Calculated properties

Hg5O4Br2 in Ibam by DFT (r2SCAN) -> strongest infrared line wavenumber 571 cm-1, integrated intensity of the strongest infrared absorption band 1006 km/mol, sum of infrared (IR) band intensities 3865 km/mol, frequency of the highest polar LO mode 607 cm-1
BiAl72O72N23 in P3m1 by DFT (r2SCAN) -> calculated density 3.89 g cm⁻³, energy relative to competing phases 118 meV/atom, energy of cohesion 6.12 eV per atom
NaAcCl4 in I41/amd by r²SCAN+rVV10 -> formation energy -2.63 eV per atom
NbPt2Se3 in P21/m by r²SCAN+rVV10 -> optical reflectivity R at 450 nm 42 %, optical reflectivity R at 550 nm 43 %, optical reflectivity R at 633 nm 40 %, optical reflectivity R at 650 nm 39 %